* K2TiZnSi2 in P-4m2: r²SCANh unit cell volume (Z = 1) 149.7 Å³